Simulation summary

r²SCAN predicts that silver indium ditelluride in I-42m has a conventional cell volume (Z = 4) of 561.3 Å³.